Simulation summary

According to r²SCAN+U, Cr2 Ni1 O7 (space group P2_1) has a unit-cell volume of 299.2 Å³ and a number of formula units Z of 2.
At the PET-OMat-S (machine-learned potential) level, Ca1 Cu4 In2 Sn1 (space group R-3m) shows a cell volume V (hexagonal axes, 24 atoms) of 475.0 Å³.
According to HSE12s, Ge1 Nb3 (space group Cmcm) has a unit cell volume of 270.2 Å³ and a number of formula units Z of 4.
According to WC, Cl6 K2 Si1 (space group Fm-3m) has a volume of the unit cell of 889.3 Å³ and a number of formula units Z of 4.
At the GGA-PBEsol level, F3 Hg1 Na1 (space group R3c) shows a cell volume (hexagonal axes, 30 atoms) of 451.4 Å³ and a volume per atom of 15.05 Å³.
At the r²SCAN+rVV10 level, Mg2 Pb3 S5 (space group R3m) shows a unit-cell volume (hexagonal axes, 30 atoms) of 767.1 Å³.
At the PET-OMat-S (machine-learned potential) level, Mg5 S3 Se2 (space group R3m) shows a unit cell volume (hexagonal axes) of 737.8 Å³, a number of formula units Z of 3 and a volume per atom of 24.59 Å³.
At the SG4 level, Al1 Ba2 Bi1 O6 (space group Fm-3m) shows a cell volume V of 531.9 Å³ and a number of atoms in the cell of 40.